At the HSE06 hybrid DFT level, a neutral Ba vacancy defect (6-fold site) in Ba2SiS4 (Ama2, No. 40) (28-atom cell) shows a computed largest energy gap near the Fermi level of 2.957 eV, a computed occupied-unoccupied gap of 1.258 eV, a cell spin magnetic moment of 2 μB and a maximum local spin moment of 0.314 μB.